Simulation summary

crystal; symmetry; functional; result
Sr5Ti2N6; P-1; r2SCAN; "hole mass (at 3° from [1−11]) 1.4 m_e; hole mass (at 19° from [10−1]) 2.8 m_e; hole mass (at 14° from [111]) 5.9 m_e"
Zr2CoIrAs2; Pm; r2SCAN; "hole mass (along b) 0.62 m_e; hole mass (along a) 0.71 m_e; hole mass (normal to the ab plane) 6.6 m_e"
CsLaSnSe3; P21/m; r2SCAN+rVV10; "hole mass (along b) 0.45 m_e; hole mass (at 2° from [101]) 4.1 m_e; hole mass (at 12° from [10−1]) 41 m_e"
SrBiO(BO3); C2/m; r2SCAN; "hole mass (along b) 1.4 m_e; hole mass (at 25° from [10−1]) 13 m_e"
RbPmTe4; P4/nbm; r2SCAN+rVV10; "hole mass (in the ab plane) 0.27 m_e; hole mass (along c) 32 m_e"
Ba3Tc2O7; I4/mmm; r2SCAN; "hole mass (in the ab plane) 1.8 m_e; hole mass (along c) 12 m_e"
Cr2(CN2)3; R-3c; r2SCAN; "hole mass (in the ab plane) 3.6 m_e; hole mass (along c) 0.47 m_e"
Y2CrO5; Pnma; r2SCAN+U; hole mass (along b) 0.42 m_e
NaEuW2O8; I-4; r2SCAN; "hole mass (in the ab plane) 3.2 m_e; hole mass (along c) 12 m_e"
YScSe3; C2; r2SCAN+rVV10; "hole mass (at 4° from the normal to the ab plane) 0.25 m_e; hole mass (along b) 0.78 m_e; hole mass (at 4° from a) 0.81 m_e"
C12H15ClN2O5; P-1; r2SCAN+rVV10; "hole mass (at 6° from [011]) 3.8 m_e; hole mass (at 7° from a) 6.6 m_e"
CaY2Ge4O12; Cmme; r2SCAN; "hole mass (along c) 1.6 m_e; hole mass (along b) 5.1 m_e; hole mass (along a) 29 m_e"
HfHTeCl; R3m; r2SCAN+rVV10; "hole mass (in the ab plane) 0.72 m_e; hole mass (along c) 2.1 m_e"
jokokuite (MnSO4·5H2O); -; r2SCAN+U+rVV10; hole mass (along b) 3.5 m_e
Na2CuAsS4; I-4; r2SCAN; "hole mass (in the ab plane) 5.0 m_e; hole mass (along c) 2.1 m_e"
Cs2GaNpBr6; C2/m; r2SCAN+rVV10; "hole mass (along b) 1.8 m_e; hole mass (at 9° from c) 1.8 m_e; hole mass (at 9° from the normal to the bc plane) 7.0 m_e"